{"compound": "La6Au2N", "space_group": "P2_1/c", "method": "r2SCAN meta-GGA", "energy above hull [meV/atom]": 20, "cohesive energy [eV/atom]": 4.68, "states at Fermi level [per eV per atom]": 0.85, "unenhanced Sommerfeld coefficient [mJ/(mol K²)]": 18.09, "density [g/cm³]": 7.70, "formation energy with spin-orbit coupling [eV/atom]": -0.781}
{"compound": "Co2B (dicobalt boride)", "space_group": "I4/mcm", "method": "PBEsol+DMFT", "electronic heat capacity coefficient γ [mJ/(mol K²)]": 32.46, "expt.": "Sommerfeld coefficient 13.401 mJ/(mol K²)"}